Computed values

With r2SCAN+SOC, we obtain for electrons in Cd4TeSeS2 (space group I-42m) a largest ratio of power factor to scattering time at 300 K of 1.3 ×10¹⁰ W/(m K² s), a largest ratio of power factor to scattering time at 600 K of 3.7 ×10¹⁰ W/(m K² s) and a largest ratio of power factor to scattering time at 900 K of 6.7 ×10¹⁰ W/(m K² s).

Calculations on n-type carriers in RbYS2 (space group R-3m) with HSE06+SOC yield a largest ratio of power factor to scattering time at 300 K of 12 ×10¹⁰ W/(m K² s), a largest ratio of power factor to scattering time at 600 K of 33 ×10¹⁰ W/(m K² s) and a largest ratio of power factor to scattering time at 900 K of 59 ×10¹⁰ W/(m K² s).

Calculations on n-type carriers in Ca2YBiO6 (space group R3) with r2SCAN+SOC yield a largest ratio of power factor to scattering time at 300 K of 11 ×10¹⁰ W/(m K² s), a largest ratio of power factor to scattering time at 600 K of 28 ×10¹⁰ W/(m K² s) and a largest ratio of power factor to scattering time at 900 K of 36 ×10¹⁰ W/(m K² s).

With r2SCAN+SOC, we obtain for positive charge carriers (holes) in SrNb2O4 (space group Pbcm) a largest ratio of power factor to scattering time at 300 K of 3.3 ×10¹⁰ W/(m K² s), a largest ratio of power factor to scattering time at 600 K of 8.7 ×10¹⁰ W/(m K² s) and a largest ratio of power factor to scattering time at 900 K of 15 ×10¹⁰ W/(m K² s).